Simulation summary

When U<sub>2</sub>ScK<sub>3</sub>S<sub>6</sub> (space group C2/m) is calculated with r2SCAN+rVV10, the cell volume is 612.7 Å³ and the number of formula units Z is 2.
When SnO (space group Pmn21) is calculated with r2SCAN+rVV10, the cell volume is 75.55 Å³, the number of formula units Z is 2 and the volume per atom is 18.89 Å³.
We ran PBEsol on Bi<sub>3</sub>Sr<sub>2</sub>Ba<sub>2</sub>LiO<sub>12</sub> (space group Fmmm) and found that its cell volume is 1187 Å³, its number of formula units Z is 4 and its volume per atom is 14.84 Å³.
When CdCu<sub>2</sub>F<sub>8</sub> (space group I422) is calculated with r2SCAN, the cell volume is 281.4 Å³ and the number of atoms in the cell is 22.
We ran r2SCAN on Al<sub>8</sub>ZrLa (space group C2/m) and found that its cell volume is 392.0 Å³, its number of formula units Z is 2 and its volume per atom is 19.60 Å³.
When SnCuRhTi (space group F-43m) is calculated with PBEsol, the cell volume is 241.6 Å³, the number of atoms in the cell is 16 and the volume per atom is 15.10 Å³.
We ran MACE-MPA-0 (machine-learned potential) on Sn<sub>3</sub>Ag<sub>12</sub>Sb (space group Pmm2) and found that its cell volume is 313.9 Å³ and its number of formula units Z is 1.
When IrCu<sub>2</sub>Br<sub>6</sub> (space group R-3) is calculated with rVV10, the cell volume (hexagonal axes, Z = 3) is 661.5 Å³.
We ran r2SCAN on Al<sub>3</sub>Ag<sub>7</sub>Sr<sub>2</sub> (space group P2/m) and found that its cell volume is 250.2 Å³, its number of atoms in the cell is 12 and its volume per atom is 20.85 Å³.
We ran r2SCAN on AlGaN<sub>2</sub> (space group Pmc2<sub>1</sub>) and found that its cell volume is 87.08 Å³ and its number of atoms in the cell is 8.
We ran PBE on AlScN<sub>2</sub> (space group P3m1) and found that its cell volume is 50.24 Å³ and its number of atoms in the cell is 4.
We ran PET-OMAD-S (machine-learned potential) on SnSiGe<sub>2</sub> (space group P-4m2) and found that its cell volume is 98.53 Å³ and its number of atoms in the cell is 4.
When manganese(II) telluride (MnTe) (space group Fm-3m) is calculated with LDA (remark: not the ground state), the cell volume (8 atoms) is 161.9 Å³.
We ran r2SCAN+rVV10 on NaAlBr4 (space group I41/a) and found that its cell volume (24 atoms) is 703.2 Å³.
We ran r2SCAN on Cu<sub>3</sub>Ag<sub>7</sub> (space group C2/m) and found that its cell volume is 311.1 Å³ and its number of formula units Z is 2.
We ran PBEsol on PbTeWO6 (space group P3) and found that its cell volume is 134.5 Å³ and its number of formula units Z is 1.